| Crystal | Symmetry | Theory | ε_1 at 633 nm | Absorptive part ε_2 of the complex permittivity for 633 nm light |
|---|---|---|---|---|
| ScNbS4 | C2/m | r2SCAN+rVV10 | 9.1 | 16 |